r2SCAN meta-GGA gives Li2EuSiS4 (I-42m) a m$_e$* (DOS) of 0.27 m_0, an effective DOS N$_c$ (T = 300 K) of 3.6e+18 per cm³, an energy separation to the next conduction band of the same spin of 1.47 eV, an energy separation to the opposite-spin conduction band minimum of 0.19 eV, an energy offset ΔE to the next same-spin valence band of 0.00 eV and an energy distance to the opposite-spin VBM of 2.17 eV. r2SCAN meta-GGA gives Y6AgSi2S14 (P1) a m$_e$* (DOS) of 6.5 m_0, an effective DOS N$_c$ (T = 300 K) of 4.1e+20 per cm³, an energy separation to the next conduction band of the same spin of 1.70 eV, an effective mass (holes) of 3.8 m_0, a hole density-of-states effective mass of 4.5 m_0 and a VB effective density of states at 300 K of 2.4e+20 per cm³.